compound; symmetry; method; remark; result
krypton; Im-3m; rVV10; doubtful: two programs disagree under rVV10; "unit cell volume 85.31 Å³; number of atoms in the cell 2"
ordered In0.5Ga0.5Se0.5Te0.5; C2; DFT (PBE); -; "unit cell volume 485.3 Å³; number of atoms in the cell 16; volume per atom 30.33 Å³"